Computed values

- amorphous In2O3, interstitial N, mean over sites, Fermi level at the valence band's top, against N2 molecules: DFT (r2SCAN) (remark: the same calculation in HSE06 failed its lab check; a learned potential made the glass) formation energy (charge +1) 1.81 eV, formation energy (charge 0) 3.43 eV, formation energy (charge -1) 5.27 eV, formation energy (charge -2) 7.17 eV, formation energy (charge -3) 8.83 eV
- CsCl-type caesium bromide, point defect V_Br^0, net charge 0, unpaired electrons: 1: DFT (r2SCAN) (remark: this method missed its lab check) formation energy (against half a free Br2 molecule) 4.55 eV
- amorphous Y0.4O0.6, point defect S_O, mean over sites, Fermi level at the valence band's top, against orthorhombic S8 and O2 molecules: DFT (r2SCAN) (remark: the same calculation in HSE06 failed its lab check; a learned potential made the glass) formation energy (charge +2) 0.82 eV, formation energy (charge +1) 2.26 eV, formation energy (charge 0) 2.65 eV, formation energy (charge -1) 6.63 eV